Simulation summary

[r2SCAN+rVV10] Fr4HgSb2 (R-3m, no. 166): conventional cell volume (hexagonal axes) = 1163 Å³, number of formula units Z = 3
[r2SCAN+rVV10] PaOI3 (C2/m, no. 12): conventional cell volume = 695.6 Å³, number of atoms in the cell = 20
[r2SCAN+D4] (AsF5)15(COF4) (Cm, no. 8): conventional cell volume (Z = 2) = 2713 Å³, volume per atom = 14.13 Å³
[r2SCANh] CaMn4O8 (C2/m, no. 12): conventional cell volume = 333.1 Å³, number of formula units Z = 2, volume per atom = 12.81 Å³
[DFT-r2SCAN] Th2(CN2)N2 (I4/mmm): conventional cell volume = 230.7 Å³, number of formula units Z = 2
[DFT-PBEsol] Co4Al3Ni3 (P3m1, no. 156): conventional cell volume = 115.2 Å³, number of formula units Z = 1
[DFT-PBEsol] TiNiSi4 (P2/c): conventional cell volume = 157.1 Å³, number of formula units Z = 2, volume per atom = 13.09 Å³
[r2SCAN+U] Zn4Cr3V(P2O7)4 (P1, no. 1): conventional cell volume (Z = 1) = 493.2 Å³
[DFT-PBEsol] PbSb2O6-type CaSb2O6 (P-31m, no. 162): conventional cell volume (9 atoms) = 121.1 Å³, volume per atom = 13.45 Å³
[r2SCAN+SOC] WVC2 (P31m, no. 157): conventional cell volume = 125.7 Å³, number of atoms in the cell = 12
[PET-OMat-S (machine-learned potential)] MnNi2Sb (P4/mmm, no. 123): conventional cell volume (Z = 1) = 54.55 Å³
[DFT-PBE] fct PtFe: conventional cell volume = 28.23 Å³, number of formula units Z = 1
[r2SCANh] NaCuSe2 (Pnnm, no. 58): conventional cell volume (Z = 2) = 180.7 Å³
[DFT-r2SCAN] La3Ir3O11 (Pn-3, no. 201): conventional cell volume (Z = 4) = 857.5 Å³
[PET-OMat-S (machine-learned potential)] NiCuSnBi (Pmm2, no. 25): conventional cell volume (8 atoms) = 155.8 Å³
[DFT-r2SCAN] W2IrAl2 (I4/mmm): conventional cell volume = 148.2 Å³, number of atoms in the cell = 10